First-principles data

PuP4O12 (P-1) was studied in r²SCAN shifted to the HSE06 gap, where its refractive index at 589 nm (at 38° from c) equals 1.67, its refractive index at 589 nm (at 4° from a) equals 1.73 and its refractive index at 589 nm (at 11° from b) equals 1.74. Within r²SCAN, intermetallic NiIr2 (Immm) is found to have a superconducting temperature at other mu star (0.10) of 0.50 K and a superconducting temperature at other mu star (0.16) of 0.00 K. Within GGA-PBEsol, strontium lanthanum tin oxide (SrLa2SnO6) (R3) (using the CaLa2SnO6 cell parameters) is found to have a lowest optical phonon at the zone centre (negative if imaginary) of 109.3 cm⁻¹, a mean electronic relative permittivity of 4.457, a long-wavelength refractive index (mean over directions) of 2.111 and a birefringence (extraordinary less ordinary index) of -0.075. intermetallic SrEuPd4Sn4 (P4mm) was studied in GGA-PBEsol, where its volume equals 22.4 Å³ per atom. K vacancy in K2TeO3 (P-3) (site 1b at 0 0 0.5) was studied in r²SCAN with HSE06 band edges (remark: further charges may be stable), where its unpaired electrons (charge 0) equals 1 and its unpaired electrons (charge -1) equals 0.00. Ir(111) on YVO4(100) (zircon structure) was studied in r²SCAN+rVV10 (remark: this method failed a lab check: a work of adhesion's change between two substrates), where its work of separation equals 0.93 J/m², its work of adhesion (at most twice the metal's surface energy) equals 0.93 J/m² and its contact angle equals 133 degrees. La2(CN2)3 (C2/m) was studied in HSE, where its theoretical band gap equals 3.80 eV. Within r²SCAN, potassium samarium selenide (KSmSe2) (R-3m) is found to have a volume of 30.8 Å³ per atom.